Formula	Space group	Method	States at Fermi level with spin-orbit coupling [per eV per atom]
Rh2SnAs	Pmn21	r2SCAN	0.19
Ca2InSn2 intermetallic	P4/mbm, tetragonal	r2SCAN	0.44
yttrium bismuth plutonium oxide YBiPuO2	I4mm, tetragonal	r2SCAN	0.40
Au7Ga intermetallic	Fm-3m, cubic	r2SCAN	0.34
lanthanum iridium gold nitride La8Ir3Au3N	R-3m, rhombohedral	r2SCAN	0.54
YbPd2Si	Pnma	r2SCAN	1.71
ZrSn2 intermetallic	P6222, hexagonal	r2SCAN	0.43
double perovskite Eu2MgIrO6	-	r2SCAN	0.78